DFT results

When cotunnite-type PbBr2 (space group Pnma) (temperature: 600, bands: hse06, doping: 20) is calculated with Boltzmann transport at a constant relaxation time (r2SCAN's bands fitted to HSE06's, with spin-orbit coupling), the thermopower at 600 K for hole doping of 10²⁰ cm⁻³ within the constant scattering time approximation is 422 uV/K, the hole m*_cond at p = 10²⁰ cm⁻³ and 600 K is 4.08 mₑ, the N_v*K* for holes (p = 10²⁰ cm⁻³, T = 600 K) is 1.9, the maximum p-type power factor at 600 K (τ = 10 fs) is 33.4 μW/(cm K²), the peak thermoelectric power factor (PF) for holes along the most favourable axis at 600 K with a constant relaxation time of 10 fs is 46.4 μW/(cm K²) and the p-type PF_best/PF_worst at 600 K and the optimal doping for the best axis is 1.8.